Calculations on NbAu3Zn2 in P4/mmm with r2SCAN (remark: metallic, and in good metals electrons carry most of the heat) yield a bulk/shear modulus ratio of 4.04, a longitudinal acoustic velocity of 3.81 km s⁻¹, a speed of sound (transverse waves) of 1.64 km s⁻¹, an average speed of sound of 1.86 km s⁻¹, a Debye temperature of 218 K and a κph,min of 0.62 W m⁻¹ K⁻¹.
With r2SCAN with HSE06 band edges, we obtain for an As monovacancy in orthorhombic MgSiAsP in I2_12_12_1 (in the growth that favours it most) a formation energy in the +3 charge state with the Fermi level at the valence band maximum of 1.64 eV, a formation energy in the +2 charge state with the Fermi level at the valence band maximum of 1.76 eV, a formation energy in the +1 charge state with the Fermi level at the valence band maximum of 1.91 eV, a formation energy in the 0 charge state with the Fermi level at the valence band maximum of 2.79 eV and a formation energy in the -1 charge state with the Fermi level at the valence band maximum of 4.03 eV.
Calculations on orthorhombic FeCrP in Pnma with r2SCAN yield a magnetization M of 0.00 μB/atom.
With r2SCAN+rVV10, we obtain for h-boron nitride in P6_3/mmc an E_above_hull of 0.0 meV/atom, an energy of cohesion of 6.96 eV atom⁻¹ and a crystal density of 2.33 g/cm^3. In experiments on BN (P63/mmc), the cohesive energy is 6.6 eV per atom (hexagonal) and the density is 2.25 g/cm³ (hexagonal, theoretical).